{"compound": "LiAlS2", "space_group": "Pna21", "method": "r2SCAN", "ΔHf [eV atom⁻¹]": -1.48}
{"compound": "Ga2Mn3Cr3C2", "space_group": "R-3m", "method": "PBE", "mean atomic volume [Å3/atom]": 11.5}